Al2Se3 (Cc), at 600 K / r²SCAN+rVV10 / lattice thermal conductivity κL in the a direction: 3.5 W/mK / lattice thermal conductivity along the b axis: 2.9 W/mK / phonon thermal conductivity parallel to c: 3.7 W/mK